DFT results

formula & symmetry & theory & result \\
\hline
Mg$_{2}$AuGaSe$_{4}$ & I$\bar{4}$2m & DFT (r2SCAN) & cell volume V 405.4 Å³; number of formula units Z 2 \\
ZnGa$_{2}$Se$_{4}$ & Fd$\bar{3}$m & B3PW91 & volume of the conventional unit cell (56 atoms) 1237 Å³ \\
L12-ordered NiPt$_{3}$ & - & DFT (r2SCAN) & cell volume (4 atoms) 57.12 Å³ \\
layered perovskite Sr$_{2}$MoO$_{4}$ & - & DFT (r2SCAN) & unit-cell volume 198.4 Å³; number of formula units Z 2 \\